AgNCO (Cm) was studied in SevenNet-l3i5 (machine-learned potential) (remark: doubtful: it includes the strain energy of another functional's geometry), where its energy relative to the Cmcm ordering equals 25.18 meV per atom.